Simulation summary

CHGNet 0.3.0+D3(BJ) (machine-learned potential) gives ZrTiCl8 (zirconium titanium chloride) (space group P2, no. 3) a unit cell volume of 248.8 Å³ and a number of formula units Z of 1.
r²SCAN predicts that Ag15HgMoO4(AsO4)(SO4)2Te4 (space group P1, no. 1) has a unit cell volume of 684.8 Å³, a number of formula units Z of 1 and a volume per atom of 17.12 Å³.